Calculations on V4InAlC2 (P-6m2) with DFT-r2SCAN yield a magnetic moment of 0.00 μB per formula unit.